With HSE06, we obtain for BFO (R-3c) a calculated minimum vertical gap between the valence and conduction bands of 2.68 eV and a calculated band gap including spin-orbit coupling of 2.47 eV.
Calculations on VSnO2 (R-3m) with PBEsol+DMFT yield a maximum PM-phase persistent d-shell moment of 1.939 μB and a largest instantaneous d-shell moment m_inst of 2.159 μB.